r2SCAN meta-GGA predicts that monoclinic Cs2Ac2SeS3 (Pm) has a volume of the conventional unit cell of 289.7 Å³ and a number of formula units Z of 1.